At the SevenNet-l3i5 (machine-learned potential) level, orthorhombic Ta6MoRh (Cmmm, no. 65) shows a unit-cell volume of 279.6 Å³, a number of atoms in the cell of 16 and a volume per atom of 17.48 Å³. At the HSE06 hybrid DFT level, rocksalt BaS (Fm-3m, no. 225) shows a unit-cell volume of 263.3 Å³, a number of formula units Z of 4 and a volume per atom of 32.91 Å³. According to PET-MAD-S 1.6 (machine-learned potential), rhombohedral Ir4Bi3SbSe4 (R3, no. 146) has a unit-cell volume (hexagonal axes) of 759.4 Å³ and a number of formula units Z of 3. At the PET-OMat-S (machine-learned potential) level, tetragonal La3GeN (P4/mbm, no. 127) shows a unit-cell volume of 253.5 Å³, a number of atoms in the cell of 10 and a volume per atom of 25.35 Å³. At the GFN1-xTB (tight binding) level, monoclinic Co4PtSi10 (C2/m, no. 12) shows a unit-cell volume of 432.4 Å³ and a number of formula units Z of 2. According to DFT (PBEsol), rock-salt TaC (Fm-3m) has a unit-cell volume of 87.75 Å³ and a number of atoms in the cell of 8. At the PBE0 level, hexagonal Sr(N3)F (P-6m2, no. 187) shows a unit-cell volume of 85.30 Å³, a number of formula units Z of 1 and a volume per atom of 17.06 Å³. At the r2SCAN meta-GGA level, Ti2W2N3 (R-3m) shows a unit-cell volume (hexagonal axes) of 222.0 Å³, a number of atoms in the cell of 21 and a volume per atom of 10.57 Å³. At the r2SCAN+rVV10 level, tetragonal Ti8Mo2CuNi (I4/mmm, no. 139) shows a unit-cell volume of 368.1 Å³ and a number of formula units Z of 2. At the r2SCAN+rVV10 level, tetragonal SnBiSb2 (P4/mmm, no. 123) shows a unit-cell volume (4 atoms) of 120.3 Å³ and a volume per atom of 30.08 Å³. At the r2SCAN meta-GGA level, 2H-VS2 shows a unit-cell volume (Z = 2) of 111.7 Å³. According to RPBE, orthorhombic Cd3CSe (Pmmm, no. 47) has a unit-cell volume of 113.6 Å³ and a number of atoms in the cell of 5.